Simulation summary

Ru2CrGe in Fm-3m, at 300 K by DFT (r2SCAN) → κ_L 26 W/m-K, isotopically pure κ_ph 34 W/m-K, lattice contribution to the thermal conductivity with 100 nm grains 19 W/m-K, phononic thermal diffusivity 9.1 mm²/s, volumetric heat capacity at constant volume 2.86 MJ/(m³ K), heat-capacity-weighted anharmonic linewidth-to-frequency ratio in percent 0.29